rutile TiO₂ was studied in PET-OMAD-S (machine-learned potential), where its cell volume V (Z = 2) equals 61.89 Å³.
Ge₂HfTiO₆ (P4/mmm) was studied in MACE-MPA-0 (machine-learned potential), where its cell volume V equals 129.5 Å³, its number of formula units Z equals 1 and its volume per atom equals 12.95 Å³.
Within PBEsol, zinc-blende GaSb (F-43m) is found to have a cell volume V (8 atoms) of 228.4 Å³ and a volume per atom of 28.55 Å³.
CuPdAg₄ (C2/m) was studied in PBEsol, where its cell volume V equals 185.2 Å³, its number of formula units Z equals 2 and its volume per atom equals 15.44 Å³.
Within SOGGA, RuRh4Al5 (P4/mmm) is found to have a cell volume V (Z = 1) of 130.5 Å³.
Within PBEsol, In₄Ga₂P₃Sb₃ (Cm) is found to have a cell volume V (24 atoms) of 664.8 Å³.
Within MACE-MPA-0 (machine-learned potential), LaCrGe₃ (P6₃/mmc) is found to have a cell volume V of 191.6 Å³ and a number of atoms in the cell of 10.
delafossite InCuO2 (R-3m) was studied in MACE-MPA-0+D3(BJ) (machine-learned potential), where its cell volume V (hexagonal axes) equals 168.5 Å³ and its number of formula units Z equals 3.
Within r2SCAN, NbSi7C8 (Cm) is found to have a cell volume V of 346.7 Å³, a number of formula units Z of 2 and a volume per atom of 10.83 Å³.
Ca₆Pd₅RhF₂₄ (Fmmm) was studied in HSE06, where its cell volume V (144 atoms) equals 1966 Å³.
Within PBEsol, Mg₃ZnHg₂O₆ (Pm) is found to have a cell volume V (Z = 1) of 141.8 Å³.
iseite (Mn₂Mo₃O₈) was studied in PBE, where its cell volume V (Z = 2) equals 301.3 Å³ and its volume per atom equals 11.59 Å³.
MgCo₂ (Fd-3m) was studied in EAM (force field), where its cell volume V (24 atoms) equals 351.1 Å³ and its volume per atom equals 14.63 Å³.
Within PET-MAD-S 1.6+D3(BJ) (machine-learned potential), NaAlH₄ (Cmcm) is found to have a cell volume V of 302.6 Å³ and a number of atoms in the cell of 24.
Within MS1, TiTaAl2 (Cmmm) is found to have a cell volume V (Z = 2) of 130.1 Å³ and a volume per atom of 16.27 Å³.
Ni₂MoO₆ (Pbcn) was studied in r2SCAN+U, where its cell volume V equals 354.2 Å³ and its number of atoms in the cell equals 36.